Compound; Symmetry; Functional; Result
CdHgTe2; I-42d; MACE-MPA-0 (machine-learned potential); volume of the conventional unit cell (16 atoms) 590.1 Å³
tetragonal BaTiO3; P4mm; optB86b-vdW; "unit-cell volume (5 atoms) 64.40 Å³; volume per atom 12.88 Å³"
Ge4Sn; R3m; r2SCAN+SOC; "cell volume V (hexagonal axes) 757.4 Å³; number of atoms in the cell 30; volume per atom 25.25 Å³"
Heusler ScCu2Ga; -; BEEF-vdW; conventional cell volume (Z = 4) 241.4 Å³